Computed values

tetragonal CaY2Pd2 in P4/mbm, tetragonal | r2SCAN | CIE L*: 77 | CIE a*: 1 | colour coordinate b*: 8 | C*: 8
orthorhombic Ca3Pt4Ge4 in Immm, orthorhombic | r2SCAN | Ca 3d partial density of states at the Fermi level per eV per Ca atom: 0.25 | Pt 5d partial density of states at the Fermi level per eV per Pt atom: 0.34 | Ge 4s partial density of states at the Fermi level per eV per Ge atom: 0.029 | Ge 4p partial density of states at the Fermi level per eV per Ge atom: 0.42